Computed values

crystal & space group & method & remark & E$_{mix}$ (ref. CaIn$_{2}$Te$_{4}$ and CaIn$_{2}$S$_{4}$, both I422) [meV per atom] \\
\hline
CaIn$_{2}$Te$_{3}$S & C2, no. 5 & PBEsol & doubtful: the cell and its end members may not have kept one structure & 31.72 \\